optPBE-vdW run on tetragonal MgCaGe2P4 (space group I-4, no. 82) finished: ΔEf = -0.42 eV/atom